{"compound": "Y2MgPt3Ge4", "space_group": "P-4m2", "method": "r²SCAN", "real permittivity ε′ at 633 nm": 1.7, "ε″(633 nm)": 14}
{"compound": "LaMgAgGe2", "space_group": "I-4m2, tetragonal", "method": "r²SCAN", "real permittivity ε′ at 633 nm": 7.2, "ε″(633 nm)": 17}
{"compound": "YPd15Sb4", "space_group": "P4/mmm, tetragonal", "method": "r²SCAN", "real permittivity ε′ at 633 nm": -4.9, "ε″(633 nm)": 31}
{"compound": "NaBa3Ru2O9", "space_group": "P63/mmc", "method": "r²SCAN", "real permittivity ε′ at 633 nm": 5.2, "ε″(633 nm)": 1.1}
{"compound": "GdRh", "space_group": "Pm-3m, cubic", "method": "r²SCAN", "real permittivity ε′ at 633 nm": -2.6, "ε″(633 nm)": 12}
{"compound": "Rh4Zn2GaSn", "space_group": "P4/mmm, tetragonal", "method": "r²SCAN", "real permittivity ε′ at 633 nm": 4.1, "ε″(633 nm)": 19}
{"compound": "ordered HfIn0.5Al0.5", "space_group": "P4/mmm, tetragonal", "method": "r²SCAN", "real permittivity ε′ at 633 nm": 3.8, "ε″(633 nm)": 17}
{"compound": "Hf3Ru2", "space_group": "P4/mmm, tetragonal", "method": "r²SCAN", "real permittivity ε′ at 633 nm": 5.8, "ε″(633 nm)": 22}
{"compound": "La3Cu2Ag2", "space_group": "C2/m", "method": "r²SCAN", "real permittivity ε′ at 633 nm": -9.2, "ε″(633 nm)": 10}
{"compound": "Sc2Pt2In3Al", "space_group": "Cm, monoclinic", "method": "r²SCAN", "real permittivity ε′ at 633 nm": -1.2, "ε″(633 nm)": 20}
{"compound": "NdZn", "space_group": "Pm-3m", "method": "r²SCAN", "real permittivity ε′ at 633 nm": -2.3, "ε″(633 nm)": 20}
{"compound": "Mg2Pt3In2", "space_group": "R-3m", "method": "r²SCAN", "real permittivity ε′ at 633 nm": -8.4, "ε″(633 nm)": 17}
{"compound": "rhombohedral nickel sulphide", "method": "r²SCAN", "real permittivity ε′ at 633 nm": -2.7, "ε″(633 nm)": 20}
{"compound": "Sc6In2CO", "space_group": "Fm-3m, cubic", "method": "r²SCAN", "real permittivity ε′ at 633 nm": 5.2, "ε″(633 nm)": 22}
{"compound": "Zr4AgC3", "space_group": "P63/mmc, hexagonal", "method": "r²SCAN", "real permittivity ε′ at 633 nm": 1.5, "ε″(633 nm)": 15}
{"compound": "Ba2Rh2Zn", "space_group": "Immm", "method": "r²SCAN", "real permittivity ε′ at 633 nm": 1.2, "ε″(633 nm)": 15}
{"compound": "Ca3Cu8Zn", "space_group": "R3m, rhombohedral", "method": "r²SCAN", "real permittivity ε′ at 633 nm": -9.2, "ε″(633 nm)": 12}
{"compound": "YCoIrSi2", "space_group": "I-4m2", "method": "r²SCAN", "real permittivity ε′ at 633 nm": -2.3, "ε″(633 nm)": 17}
{"compound": "IrInSn3", "space_group": "Pmma, orthorhombic", "method": "r²SCAN", "real permittivity ε′ at 633 nm": 0.29, "ε″(633 nm)": 23}
{"compound": "ScMgPdAg", "space_group": "F-43m, cubic", "method": "r²SCAN", "real permittivity ε′ at 633 nm": -4.9, "ε″(633 nm)": 6.4}
{"compound": "BaPtBiSb", "space_group": "Cmcm, orthorhombic", "method": "r2SCAN+rVV10", "real permittivity ε′ at 633 nm": -0.07, "ε″(633 nm)": 12}
{"compound": "Rb3Ag2CdCl9", "space_group": "P-3m1, trigonal", "method": "r2SCAN+rVV10", "real permittivity ε′ at 633 nm": 0.30, "ε″(633 nm)": 0.54}
{"compound": "Mg8Au3Bi2", "space_group": "Cmmm, orthorhombic", "method": "r²SCAN", "real permittivity ε′ at 633 nm": 0.71, "ε″(633 nm)": 21}
{"compound": "CuPtSnS4", "space_group": "Imma, orthorhombic", "method": "r²SCAN", "real permittivity ε′ at 633 nm": 10, "ε″(633 nm)": 7.9}